{"compound": "rhombohedral GaF₃", "method": "r²SCAN0", "unit cell volume (hexagonal axes, 24 atoms) [Å³]": 275.8}
{"compound": "cubic NiPt₂", "space_group": "No. 225", "method": "PBEsol", "unit cell volume (Z = 4) [Å³]": 182.9}
{"compound": "ilmenite LiNbO₃", "method": "PBEsol", "unit cell volume (hexagonal axes, Z = 6) [Å³]": 331.4, "volume per atom [Å³]": 11.05}
{"compound": "orthorhombic Sc₂InN₃", "space_group": "No. 71", "method": "MACE-MPA-0 (machine-learned potential)", "unit cell volume (Z = 2) [Å³]": 142.7}
{"compound": "tetragonal LaMnCuGe₂", "space_group": "No. 119", "method": "r2SCAN", "unit cell volume (Z = 2) [Å³]": 189.4, "volume per atom [Å³]": 18.94}
{"compound": "RbCl2F", "space_group": "P4/mmm", "method": "PBEsol", "unit cell volume [Å³]": 106.1, "number of formula units Z": 1, "volume per atom [Å³]": 26.52}
{"compound": "tetragonal YAu₂", "space_group": "No. 139", "method": "r²SCAN+rVV10", "unit cell volume (Z = 2) [Å³]": 123.1, "volume per atom [Å³]": 20.52}
{"compound": "cubic CePd₃S₄", "space_group": "No. 223", "method": "r2SCAN", "unit cell volume [Å³]": 304.5, "number of atoms in the cell": 16, "volume per atom [Å³]": 19.03}